Sc2Re (Cmcm, #63)
functional: r²SCAN
remark: the magnetic order is undecided
magnetic moment per formula unit: 0.00 μB

WRe3C2 (P3m1)
functional: r²SCAN
magnetic moment per formula unit: 0.00 μB

Mn2Co2Pd2GaAl (P-4m2, #115)
functional: r2SCAN+rVV10
magnetic moment per formula unit: 10.19 μB

RbGdO2 (R-3m, #166)
functional: GGA-PBEsol
remark: other calculations of this phase find no net moment
magnetic moment per formula unit: 7.0 μB